Computed values

With r²SCAN, we obtain for orthorhombic CsGaTe2 (No. 40) (remark: doubtful: two programs disagree under PBEsol) a unit cell volume (16 atoms) of 743.0 Å³. Calculations on tetragonal CaPd7As2 (No. 139) with r²SCAN yield a unit cell volume of 337.6 Å³ and a number of formula units Z of 2. Calculations on Sr6SeTe5 (C2/m) with HSE06 yield a unit cell volume of 872.8 Å³ and a number of formula units Z of 2. With r2SCAN+rVV10, we obtain for orthorhombic Nb3SiSe6 (No. 62) a unit cell volume of 868.8 Å³, a number of atoms in the cell of 40 and a volume per atom of 21.72 Å³. With PBEsol, we obtain for LiScN2I2 (P21/c) a unit cell volume (Z = 2) of 324.5 Å³. With PBEsol, we obtain for Mg4AuIn (I422) a unit cell volume of 258.3 Å³, a number of formula units Z of 2 and a volume per atom of 21.52 Å³. Calculations on triclinic CaZrSiGeO7 (No. 1) with rigid-ion Morse (force field) yield a unit cell volume of 144.4 Å³ and a number of atoms in the cell of 11. With PET-OMat-S (machine-learned potential), we obtain for orthorhombic Y2IrNi (No. 38) a unit cell volume of 168.0 Å³ and a number of atoms in the cell of 8. With PBEsol, we obtain for tetragonal Sr2TaNbN2O4 (No. 79) a unit cell volume of 260.7 Å³ and a number of atoms in the cell of 20. With HSE06, we obtain for tetragonal Nb2MoRu4Ir (No. 123) a unit cell volume of 116.9 Å³, a number of atoms in the cell of 8 and a volume per atom of 14.62 Å³. Calculations on tetragonal Ba3VO5 (No. 140) with PBE+U yield a unit cell volume (36 atoms) of 644.8 Å³. With LAK, we obtain for cubic Ag6SbAsO8 (No. 195) a unit cell volume of 253.6 Å³, a number of atoms in the cell of 16 and a volume per atom of 15.85 Å³.